Computed values

According to r2SCAN+rVV10, monoclinic SnBrF (P21, No. 4) has a volume of 23.2 Å³ per atom.